Computed values

compound	space group	method	average hole effective mass (G0W0) [m0]
luzonite-type GaIn3As4	P-43m	G0W0@r2SCAN, with spin-orbit coupling where it matters, averaged at 300 K, over all directions	0.481